## intermetallic CoIr (space group Pnma, #62)
r²SCAN + SOC results
theoretical (BH)_max: 184 kJ/m³
spin-only saturation magnetization μ₀M_s: 0.96 T